## orthorhombic Co2FeB [Pnma, no. 62]
DFT-r2SCAN results
maximum first-shell bond length around iron: 2.144 angstrom

## orthorhombic Ni5PdFe2 [Pbam, no. 55], (001) biaxial strain, ε = +0.5%
DFT-PBEsol results
maximum first-shell bond length around iron: 2.627 angstrom
out-of-plane strain normal to (001): -0.608 %